Ca2MgNi2 (R-3, no. 148) by PBE -> net moment 0.00 μB/formula unit